DFT results

At the r2SCAN+rVV10 level, Ni(111) on top of PbF₂(110) shows an interfacial separation of 2.09 Å.
At the r2SCAN+rVV10 level, NiAl(110) on top of Li₂O(111) shows an interfacial separation of 2.69 Å.
According to r2SCAN+rVV10, Zn(0001) on top of MgO(001) has an interfacial separation of 2.83 Å.
At the r2SCAN+rVV10 level, V(110) on top of Sc₂O₃(110) shows an interfacial separation of 1.66 Å.